compound & symmetry & theory & perceptual lightness L* & a* value & CIELAB b* & chroma C* \\
\hline
Ti4AlCO2 & P63/mmc & r²SCAN & 78 & 2 & 5 & 5 \\
tetragonal CaPt4Sn2 & P42/mnm & r²SCAN & 79 & 1 & 4 & 4 \\
Zr2CuAl8 & P4/mmm & r²SCAN & 76 & 4 & -2 & 4 \\
tetragonal Ir4Nb5Ru & P4/mmm & r²SCAN & 81 & -3 & -4 & 5 \\
orthorhombic BBaIr & Cmce & r²SCAN & 72 & -1 & 0.00 & 1 \\
tetragonal GaIrMnPt & I-4m2 & r²SCAN & 81 & -2 & -2 & 2 \\
CaYPdCu & Amm2 & r²SCAN & 79 & 0.00 & 6 & 6 \\
tetragonal Al2PdRh & P4/mmm & r²SCAN & 74 & 1 & 18 & 18 \\
monoclinic Ag2Ca2Ge & C2/c & r²SCAN & 81 & 1 & 2 & 2 \\
Nb2PdAu & P4/mmm & r²SCAN & 81 & 4 & 10 & 11 \\
hexagonal MgNi6Si6 & P6/mmm & r²SCAN & 74 & 4 & 5 & 6 \\
orthorhombic Hg3SeTe2 & Imm2 & r²SCAN+rVV10 & 68 & 1 & 7 & 7 \\
tetragonal Sb2SiTa4 & I4/mcm & r²SCAN & 77 & 0.00 & 1 & 1 \\
BaHf2CuAs4 & Cmcm & r²SCAN & 73 & -1 & 2 & 2 \\
hexagonal BiInN2Zr4 & P-6m2 & r²SCAN & 81 & 1 & 5 & 6 \\
orthorhombic CuSnTiZn & Pmmm & r²SCAN & 75 & -1 & 5 & 5 \\
orthorhombic Au2SiTe3 & Imm2 & r²SCAN+rVV10 & 66 & 2 & 0.00 & 2 \\
rhombohedral IrSe8Ti3 & R-3m & r²SCAN+rVV10 & 66 & 8 & 7 & 11 \\
monoclinic CaN3Ru & P2/m & r²SCAN & 79 & 1 & 4 & 5 \\
orthorhombic ordered HfGa0.75Al0.25 & Pmm2 & r²SCAN & 71 & 3 & 5 & 6 \\
Y3MgAl2 & P4/mmm & r²SCAN & 82 & -1 & 3 & 3 \\
L10 GaTi & P4/mmm & r²SCAN & 74 & 1 & 1 & 2 \\
monoclinic CuGe3Y & P2/m & r²SCAN & 81 & 1 & 1 & 2 \\
monoclinic Ag5Ga2 & C2/c & r²SCAN & 89 & -1 & 2 & 2 \\